## CuZnTe$_{2}$ (No. 156)
GGA-PBEsol results
unit cell volume: 103.9 Å³
number of atoms in the cell: 4

## Cu2Al3 (P-3m1)
optPBE-vdW results
unit-cell volume (Z = 1): 75.75 Å³
volume per atom: 15.15 Å³